First-principles data

Crystal  Space group  Case  Method  Remark  Result
cubic Sn<sub>4</sub>O  Pm-3m, no. 221  -  TM  -  atomic volume 22.3 A^3/atom
C10H10LiNO3  C2  hole carriers  r²SCAN+SOC  The holes are so heavy that they may hop rather than move in bands, which the calculation assumes  Seebeck coefficient S at T = 300 K and doping concentration 1e+18 cm⁻³ 658 μV K⁻¹; Seebeck coefficient S at T = 300 K and doping concentration 1e+19 cm⁻³ 460 μV K⁻¹; Seebeck coefficient S at T = 300 K and doping concentration 1e+20 cm⁻³ 264 μV K⁻¹; Seebeck coefficient S at T = 300 K and doping concentration 1e+21 cm⁻³ 82 μV K⁻¹
chalcopyrite BeSiAs<sub>2</sub>  -  neutral vacancy on the silicon sublattice, at the Si-rich extreme  r2SCAN  ends as As on Si's site beside a vacancy of As  total magnetic moment change ΔM 0.0 μB
tetragonal Mg<sub>2</sub>ZrIn  P4/mmm, no. 123  -  PBEsol  -  lowest optical phonon frequency at Γ (imaginary shown as negative) 86.79 cm-1